## Pt2TiGe (space group Pnma)
r2SCAN meta-GGA results
cell volume V: 255.7 Å³
number of formula units Z: 4

## LaMg5Ir2 (space group #71)
r2SCAN meta-GGA results
cell volume V: 339.4 Å³
number of atoms in the cell: 16

## Ta2Pb15S3 (space group P-6m2)
r²SCAN+rVV10 results
cell volume V: 539.2 Å³
number of formula units Z: 1
volume per atom: 26.96 Å³

## W4Ge3 (space group #11)
r2SCAN meta-GGA results
cell volume V (70 atoms): 1361 Å³

## GaBN2 (space group #160)
PET-OMAD-S (machine-learned potential) results
cell volume V (hexagonal axes): 102.8 Å³
number of formula units Z: 3

## Zn8S7Se (space group #156)
DFT-LDA results
cell volume V: 301.3 Å³
number of atoms in the cell: 16

## CuSn3 (space group #123)
r2SCAN meta-GGA results
cell volume V: 91.39 Å³
number of formula units Z: 1

## Na4BaBi2Te (space group P4/mmm)
r²SCAN+rVV10 results
cell volume V (8 atoms): 266.9 Å³

## InGa5As6 (space group #156)
DFT (PBEsol) results
cell volume V: 283.1 Å³
number of atoms in the cell: 12

## Si2SeCl2 (space group #63)
r²SCAN+D4 results
cell volume V: 550.4 Å³
number of atoms in the cell: 20

## AsF5 (arsenic(V) fluoride) (space group #194)
r²SCAN+rVV10 results
cell volume V (Z = 2): 164.6 Å³

## FeGa (space group #63)
DFT-LDA results
remark: not the ground state
cell volume V: 95.54 Å³
number of atoms in the cell: 8

## In3I2Br (space group P-6m2)
DFT (PBE) results
cell volume V (6 atoms): 248.8 Å³

## MoAl2 (space group #63)
r2SCAN meta-GGA results
cell volume V: 180.2 Å³
number of atoms in the cell: 12

## CoSi (cobalt monosilicide) (space group #62)
PET-OMat-S (machine-learned potential) results
cell volume V (8 atoms): 93.59 Å³
volume per atom: 11.70 Å³

## Mg2STe (space group #156)
r2SCAN meta-GGA results
cell volume V: 111.0 Å³
number of formula units Z: 1

## HfTe3 (hafnium tritelluride) (space group #129)
SG4 results
cell volume V (Z = 2): 212.6 Å³
volume per atom: 26.57 Å³

## ZrSnGe3SiN8 (space group #6)
PET-OMat-S (machine-learned potential) results
cell volume V: 192.4 Å³
number of formula units Z: 1
volume per atom: 13.74 Å³

## LaPt (space group #63)
PET-MAD-S 1.6 (machine-learned potential) results
cell volume V (8 atoms): 200.7 Å³
volume per atom: 25.09 Å³

## Pt4Zn3Al (space group #139)
HSEsol results
cell volume V (16 atoms): 222.3 Å³

## Ga3P2Sb (space group #119)
PET-OMat-S (machine-learned potential) results
cell volume V: 284.6 Å³
number of atoms in the cell: 12

## YZnTe2 (space group #38)
r²SCAN+rVV10 results
cell volume V (Z = 2): 208.3 Å³
volume per atom: 26.04 Å³

## Pb31OsSe32 (space group #42)
r²SCAN+rVV10 results
cell volume V (256 atoms): 7319 Å³

## YNiGaS4 (space group Pnma)
r²SCAN+rVV10 results
cell volume V (Z = 4): 582.4 Å³

## LiVTe2 (space group #194)
r2SCAN meta-GGA results
cell volume V: 173.8 Å³
number of formula units Z: 2

## rock-salt GaP (space group Fm-3m)
DFT (PBEsol) results
cell volume V: 131.6 Å³
number of formula units Z: 4
volume per atom: 16.46 Å³

## RbKAgAs (space group #11)
r²SCAN+rVV10 results
cell volume V (Z = 2): 243.9 Å³

## Rh5InAl4 (space group P4/mmm)
TM results
cell volume V (10 atoms): 138.2 Å³
volume per atom: 13.82 Å³

## Li3UN3 (space group #221)
r2SCAN meta-GGA results
cell volume V (7 atoms): 82.81 Å³

## CuInCl4 (space group #12)
PBE+D3(BJ) results
cell volume V (Z = 2): 276.1 Å³

## Lu10O11(SeO3)4 (space group #1)
HSE06 hybrid DFT results
cell volume V (37 atoms): 519.1 Å³
volume per atom: 14.03 Å³

## ZrPt3Ge2Si2 (space group Pm)
MACE-MPA-0 (machine-learned potential) results
cell volume V (Z = 1): 133.6 Å³